DFT results

* Cu₂TiI₂Cl₃ [Cmcm]: r²SCAN+rVV10 unit-cell volume 815.0 Å³, number of atoms in the cell 32, volume per atom 25.47 Å³
* Mg4Hf2Zr2Cu3AgIn4 [Cmm2]: DFT-r2SCAN unit cell volume 613.6 Å³, number of formula units Z 2
* intermetallic Ti₃Cu₂Al₃ [P3m1]: DFT-PBEsol unit cell volume (8 atoms) 122.7 Å³, volume per atom 15.34 Å³
* Na₂Ta₃S₈ (sodium tantalum sulfide) [C2/m]: DFT-r2SCAN volume of the conventional unit cell 587.9 Å³, number of formula units Z 2
* Ag2TiSnO6 [Cmmm]: r²SCAN+rVV10 unit cell volume (Z = 2) 246.4 Å³
* intermetallic TaIrCu [Imm2]: SevenNet-0 (machine-learned potential) unit cell volume 88.78 Å³, number of atoms in the cell 6, volume per atom 14.80 Å³
* intermetallic Hf₁₂CoPt₃ [Fm3̄]: DFT-r2SCAN cell volume V (64 atoms) 1224 Å³, volume per atom 19.13 Å³
* Ba₄OF₆ [P4₂/nmc]: DFT-r2SCAN conventional cell volume 473.7 Å³, number of atoms in the cell 22